Simulation summary

[DFT (r2SCAN)] Ni66W34 metallic glass (remark: a learned potential made the glass; some cells are partly ordered; this method failed its lab check): κ_total at 300 K = 6.15 W/m·K, charge-carrier thermal conductivity at 300 K = 5.54 W/m·K, κ_ph at 300 K = 0.61 W/m·K